Task: estimate the DFT (r2SCAN) result for ZnHg2 (I4/mmm, #139).
Answer: formation energy 0.1 eV/atom

Q: What does DFT (r2SCAN) give for NbGeAs (I4mm, #107)?
A: The formation energy is -0.4 eV/atom.

Q: What does DFT (r2SCAN) give for Cs2PbCl3I (I4mm)?
A: The formation energy is -1.8 eV/atom.

Task: estimate the DFT (r2SCAN) result for Ni4Y3B4C3 (I4/mmm, #139).
Answer: formation energy -0.6 eV/atom